Computed values

formula	symmetry	system	functional	remark	result
inverse spinel CuGa2O4	P4_122	-	r2SCAN+U	-	number of 3d electrons per copper atom in filled states 9.2; barycentre of the filled part of the Cu 3d band referenced to the valence band edge E_v -3.35 eV; number of 4s electrons per gallium atom in filled states 0.5; barycentre of the filled part of the Ga 4s band referenced to the valence band edge E_v -6.36 eV; number of 4p electrons per gallium atom in filled states 0.7; barycentre of the filled part of the Ga 4p band referenced to the valence band edge E_v -4.33 eV
monoclinic Cu2GeS3	-	-	r2SCAN with spin–orbit coupling	The undoped crystal's own electrons and holes change the coefficient by 10 μV/K or more up to 10¹⁹ per cm³ at 600 K and up to 10¹⁹ at 900 K, and the second set's often at heavier doping and lower temperature too. Those values, of which some even have their sign reversed, hang on the gap, and on giving electrons and holes the same relaxation time. r2SCAN usually makes a gap too narrow. HSE06 gives these bands a gap of 1.20 eV	intrinsic σ/τ along the most conductive axis at room temperature 0.00068 ×10¹⁸ per Ω m s; intrinsic σ/τ along the most conductive axis at 600 K 0.11 ×10¹⁸ per Ω m s; intrinsic σ/τ along the most conductive axis at 900 K 0.81 ×10¹⁸ per Ω m s; relaxation-time-normalized conductivity at room temperature (undoped, second-highest principal value) 0.00037 ×10¹⁸ per Ω m s; relaxation-time-normalized conductivity at 600 K (undoped, second-highest principal value) 0.064 ×10¹⁸ per Ω m s; relaxation-time-normalized conductivity at 900 K (undoped, second-highest principal value) 0.44 ×10¹⁸ per Ω m s
ZnPtF6	R-3	S on the F site	r2SCAN with HSE06 band edges	-	E(2+/+) - E_VBM 0.17 eV; E_CBM - E(2+/+) 4.19 eV; E(+/0) - E_VBM 1.55 eV; E_CBM - E(+/0) 2.81 eV; E(0/-) - E_VBM 3.48 eV; E_CBM - E(0/-) 0.88 eV
MnPS3	R-3	-	r2SCAN+rVV10	-	electric field gradient V_zz at S 17.6 ×10²¹ V/m²; asymmetry parameter η of the S EFG tensor 0.08; S quadrupolar coupling magnitude 29.5 MHz; S NQR frequency ν_NQR (highest line) 14.8 MHz